Computed values

1. Hf3Ti2N5 (hafnium titanium nitride) [R-3m, #166]: PET-OMat-S (machine-learned potential) cell volume (hexagonal axes) 327.3 Å³, number of formula units Z 3
2. Fe2Ni3Ir intermetallic [P21/m, #11]: r2SCAN meta-GGA unit cell volume (Z = 2) 141.5 Å³, volume per atom 11.79 Å³